Calculations on Ge1 Mg1 Pd4 Zn2 (P4/mmm, #123) with r2SCAN meta-GGA yield a mean Bader basin volume (Mg) of 5.3 Å³, a mean Bader basin volume (Pd) of 18.4 Å³, a mean Bader basin volume (Zn) of 12.0 Å³ and a mean Bader basin volume (Ge) of 13.7 Å³.
Calculations on Au5 Ba2 Sb3 (Ibam, #72) with r²SCAN+rVV10 yield a mean Bader basin volume (Ba) of 26.4 Å³, a mean Bader basin volume (Au) of 25.4 Å³ and a mean Bader basin volume (Sb) of 25.3 Å³.
Calculations on Ba1 H1 I1 Se1 (C2/m, #12) with r²SCAN+rVV10 yield a mean Bader basin volume (Ba) of 29.6 Å³, a mean Bader basin volume (H) of 7.6 Å³, a mean Bader basin volume (Se) of 39.0 Å³ and a mean Bader basin volume (I) of 56.6 Å³.
Calculations on Ag2 Au1 Br8 Tl1 (P-1, #2) with r²SCAN+rVV10 yield a mean Bader basin volume (Tl) of 20.4 Å³, a mean Bader basin volume (Ag) of 22.7 Å³, a mean Bader basin volume (Au) of 20.6 Å³ and a mean Bader basin volume (Br) of 33.4 Å³.
With r²SCAN+rVV10, we obtain for C24H34Cl2N4NiO4P2S4 (P-1, #2) a mean Bader basin volume (S) of 32.8 Å³ and a mean Bader basin volume (Cl) of 32.6 Å³.
Calculations on Al6 Mn1 Si2 (P-62m, #189) with r2SCAN meta-GGA yield a mean Bader basin volume (Mn) of 26.5 Å³, a mean Bader basin volume (Al) of 9.4 Å³ and a mean Bader basin volume (Si) of 28.0 Å³.
With r2SCAN meta-GGA, we obtain for monazite-type bismuth orthophosphate a mean Bader basin volume (Bi) of 16.4 Å³, a mean Bader basin volume (P) of 2.8 Å³ and a mean Bader basin volume (O) of 13.8 Å³.
Calculations on Ag2 Zn5 (C2/m, #12) with r2SCAN meta-GGA yield a mean Bader basin volume (Ag) of 17.7 Å³ and a mean Bader basin volume (Zn) of 13.7 Å³.
With r2SCAN meta-GGA, we obtain for SrCeV2O8 (I-4m2) a mean Bader basin volume (Sr) of 15.2 Å³, a mean Bader basin volume (Ce) of 15.5 Å³, a mean Bader basin volume (V) of 7.6 Å³ and a mean Bader basin volume (O) of 15.9 Å³.
With r2SCAN meta-GGA, we obtain for Sr3Ca2Pt2 (C2/m) a mean Bader basin volume (Sr) of 27.3 Å³, a mean Bader basin volume (Ca) of 23.6 Å³ and a mean Bader basin volume (Pt) of 52.0 Å³.
Calculations on La3C3Cl2 (P21/c) with r2SCAN meta-GGA yield a mean Bader basin volume (La) of 22.3 Å³, a mean Bader basin volume (C) of 15.6 Å³ and a mean Bader basin volume (Cl) of 28.4 Å³.
Calculations on TiNb4B6 (Cmmm) with r2SCAN meta-GGA yield a mean Bader basin volume (Ti) of 8.5 Å³, a mean Bader basin volume (Nb) of 13.0 Å³ and a mean Bader basin volume (B) of 9.5 Å³.
Calculations on Al2 La1 Pd2 (P4/nmm, #129) with r2SCAN meta-GGA yield a mean Bader basin volume (La) of 22.1 Å³, a mean Bader basin volume (Pd) of 28.1 Å³ and a mean Bader basin volume (Al) of 10.1 Å³.
With r2SCAN meta-GGA, we obtain for Pt9 Ta1 Y2 (P4/mmm, #123) a mean Bader basin volume (Y) of 12.2 Å³, a mean Bader basin volume (Ta) of 11.7 Å³ and a mean Bader basin volume (Pt) of 18.2 Å³.
Calculations on Au3 Mg4 Pt1 (P4/mmm, #123) with r2SCAN meta-GGA yield a mean Bader basin volume (Mg) of 5.5 Å³, a mean Bader basin volume (Pt) of 27.8 Å³ and a mean Bader basin volume (Au) of 28.7 Å³.
Calculations on Ga5 Y2 (C2/m, #12) with r2SCAN meta-GGA yield a mean Bader basin volume (Y) of 16.9 Å³ and a mean Bader basin volume (Ga) of 21.4 Å³.
Calculations on δ1-lithium zinc orthophosphate with r2SCAN meta-GGA yield a mean Bader basin volume (Li) of 3.1 Å³, a mean Bader basin volume (Zn) of 10.7 Å³, a mean Bader basin volume (P) of 2.8 Å³ and a mean Bader basin volume (O) of 16.4 Å³.
With r2SCAN meta-GGA, we obtain for Ga2 La5 Ru3 (I213, #199) a mean Bader basin volume (La) of 24.1 Å³, a mean Bader basin volume (Ru) of 26.6 Å³ and a mean Bader basin volume (Ga) of 21.3 Å³.
With r2SCAN meta-GGA, we obtain for Ag1 F4 Li2 (C2/c, #15) a mean Bader basin volume (Li) of 2.8 Å³, a mean Bader basin volume (Ag) of 16.7 Å³ and a mean Bader basin volume (F) of 13.5 Å³.
Calculations on Pd2 Pt1 Te2 (Ibam, #72) with r2SCAN meta-GGA yield a mean Bader basin volume (Pd) of 18.1 Å³, a mean Bader basin volume (Pt) of 18.9 Å³ and a mean Bader basin volume (Te) of 22.7 Å³.
Calculations on LiTiSi2O6 (C2/c) with r²SCAN+U yield a mean Bader basin volume (Li) of 3.5 Å³, a mean Bader basin volume (Ti) of 8.1 Å³, a mean Bader basin volume (Si) of 2.7 Å³ and a mean Bader basin volume (O) of 15.0 Å³.
Calculations on La3 Si4 (Immm, #71) with r2SCAN meta-GGA yield a mean Bader basin volume (La) of 24.4 Å³ and a mean Bader basin volume (Si) of 23.7 Å³.
Calculations on Fr2 O6 S2 (P63mc, #186) with r2SCAN meta-GGA yield a mean Bader basin volume (Fr) of 41.9 Å³, a mean Bader basin volume (S) of 5.5 Å³ and a mean Bader basin volume (O) of 18.9 Å³.
With r²SCAN+rVV10, we obtain for Cl8 In1 Sn2 Y1 (P-1, #2) a mean Bader basin volume (Y) of 14.2 Å³, a mean Bader basin volume (In) of 31.4 Å³, a mean Bader basin volume (Sn) of 25.2 Å³ and a mean Bader basin volume (Cl) of 31.8 Å³.